DFT (r2SCAN) predicts that MgNiAl (Pnma) has a compression modulus of 94 GPa.